Simulation summary

Task: estimate the PBEsol result for SnK2As2 in Ibam, #72.
Answer: V/N 33 Å³/atom

Q: What does PBEsol give for LiFe2IO6 in R3 (on the lattice of LiNi2IO6)?
A: The highest spin moment of any atom is 3.410 Bohr magnetons.

Task: estimate the r2SCAN result for Pd8Nb2Ti in C2/m, #12.
Answer: reflectance at a wavelength of 450 nm 57 %, reflectance at a wavelength of 550 nm 57 %, reflectance at a wavelength of 633 nm 58 % and reflectance at a wavelength of 650 nm 57 %

Task: estimate the r2SCAN+rVV10 result for Ag2I2Cl5 in C2/m, #12.
Answer: mean atoms-in-molecules (AIM) charge on Ag 0.69 e, mean atoms-in-molecules (AIM) charge on I 0.46 e and mean atoms-in-molecules (AIM) charge on Cl -0.46 e

Q: What does r2SCAN+U give for MgCoGe2O6 in P-1 (at 600 K)?
A: The median MFP of heat-carrying phonons is 31 nm, the median velocity of the phonons responsible for heat conduction is 3.6 km/s and the median phonon lifetime (heat-carrying modes) is 7.4 ps.

Q: What does r2SCAN give for GaCo2YC in Cmcm, #63?
A: The max. atomic moment is 0.66 Bohr magnetons, the magnetization is 0.00 T, the magnitude of the spin polarization at the Fermi level is 0.00 % and the energy gain of the FM state over the most stable alternative spin configuration is -8 meV per magnetic atom.

Task: estimate the r2SCAN result for the 193Ir Mössbauer spectrum of Ir5AuS8 in F-43m, #216.
Answer: ⟨δ⟩ relative to Ir metal -0.55 mm/s

Task: estimate the PBEsol result for In6Au5Sb4 in P1, #1.
Answer: density of states within about 0.4 eV of the Fermi energy 0.380 states/eV per atom

Task: estimate the HSE06 result for Ca2MoF8 in C2/m.
Answer: theoretical energy gap 3.1 eV

Task: estimate the r2SCAN result for Pt4Pd3Nb2 in C2/m, #12.
Answer: Nb 4d partial density of states at the Fermi level per eV per Nb atom 0.83, Pd 4d partial density of states at the Fermi level per eV per Pd atom 0.30 and Pt 5d partial density of states at the Fermi level per eV per Pt atom 0.34

Q: What does PBEsol+DMFT at 600 K with a fixed double counting, paramagnetic give for Co2Sn in Cmcm?
A: The DMFT-calculated electronic gap of the paramagnet is 0.0 eV, the ratio of the DMFT effective mass to the band mass is 2.15, the DMFT Sommerfeld coefficient per mole of formula units is 31.8 mJ/(mol K²), the highest DMFT-calculated instantaneous local moment along the quantization axis is 1.58 Bohr magnetons and the largest screened local moment along one axis from paramagnetic DMFT is 0.90 Bohr magnetons.

Q: What does r2SCAN give for CaCuGeO4·H2O in P2_1/c, #14?
A: The single-crystal elastic constant C46 is 2.4 GPa.

Task: estimate the HSE06 result for the Mg 2p3/2 core level of Mg2CaAs2 in P-3m1, #164.
Answer: BE relative to the VBM 49.57 eV

Q: What does HSE06 give for Co3FeSc2 in R-3m, #166 (biaxially strained by +1.6% in the (0001) plane, cell otherwise fixed)?
A: The total magnetic moment per atom is 0.9 μB/atom.

Task: estimate the r2SCAN result for Ni5LaSi3 in Cmcm, #63.
Answer: principal component of the electric field gradient at the lanthanum site 3.21 ×10²¹ V/m², ηQ(La) 0.49, modulus of the lanthanum nuclear quadrupole coupling e²Qq/h 16.0 MHz and max. NQR freq. (La) 3.34 MHz

Task: estimate the SevenNet-l3i5 (machine-learned potential) result for KIrS2 in P-3m1.
Answer: V/N 21 Å³/atom